DFT results

Formula & Space group & Functional & Result \\
\hline
NbHS$_{2}$ & R3m & r²SCAN+rVV10 & electron effective mass m$_{n}$* (density of states) 2.5 m_e; conduction band effective density of states N$_{c}$ at 300 K 9.9e+19 per cm³; gap to the next-higher conduction band 0.63 eV; hole effective mass 0.94 m_e; density-of-states mass m$_{d}$* for holes 3.2 m_e; effective DOS N$_{v}$ (T = 300 K) 1.4e+20 per cm³ \\
ZrRhGe & P$\bar{6}$2m & DFT-r2SCAN & ε″ (interband, 0.5 eV) 1.1; ε″ (interband, 0.75 eV) 7.1; ε″ (interband, 1 eV) 19; ε″ (interband, 1.25 eV) 25; ε″ (interband, 1.5 eV) 26; ε″ (interband, 2 eV) 18 \\